formula & symmetry & system & theory & result \\
\hline
ScPt$_7$P$_2$ & I4/mmm & - & r2SCAN & Re(ε) at 633 nm 6.5; imaginary part of the dielectric constant at a wavelength of 633 nm 27 \\
Ru$_3$Ir$_2$Ni$_2$ & R$\bar{3}$m & under biaxial strain of -1% in the (10$\bar{1}$0) plane & r2SCAN & cell parameter a 2.669 angstrom; c-axis length 44.12 angstrom; density 14.86 g/cm^3; average nearest-neighbor distance ⟨d$_{NN}$⟩ 2.570 angstrom; shortest center-to-vertex distance in the Ni coordination polyhedron 2.559 angstrom; largest Ni–ligand distance in the first coordination shell 2.669 angstrom \\